PbGe2C (P3m1) by rev-vdW-DF2 -> cell volume (4 atoms) 78.51 Å³
chalcopyrite BeSiN2 by GGA-PBE -> cell volume (16 atoms) 135.5 Å³
InGa3Al2Sb6 (P3m1) by PET-OMAD-S (machine-learned potential) -> cell volume 356.1 Å³, number of atoms in the cell 12
ZrLiSiAs (P4/nmm) by GGA-PBEsol -> cell volume (Z = 2) 130.2 Å³